Simulation summary

We ran r²SCAN+rVV10 on tetragonal MoSi2 (110)/orthorhombic SrBi2Ta2O9 (100) (remark: this method failed a lab check: work of separation) and found that its work of separation per unit area is 1.73 J m⁻².

We ran DFT-HSE06 on a vacant mercury site (Va_Hg) in AgHg2GaS4 (#121) (remark: further charges may be stable) and found that its transition level (4+/2+) above Ev is 0.23 eV, its transition level (4+/2+) below Ec is 0.96 eV, its transition level (2+/0) above Ev is 0.60 eV, its transition level (2+/0) below Ec is 0.59 eV, its transition level (0/2−) above Ev is 0.60 eV and its transition level (0/2−) below Ec is 0.59 eV.

When HfTa2Sn3 (#191) is calculated with DFT-r2SCAN, the volumetric mass density is 10.36 g cm⁻³, the E_compound − E_competing phases is 128 meV atom⁻¹, the cohesive energy (E_coh) is 5.38 eV/atom and the density of states at the Fermi level is 0.63 per eV per atom.

When Y6SiTe5 (#12) is calculated with DFT-HSE06, the computed energy band gap is 0.00 eV.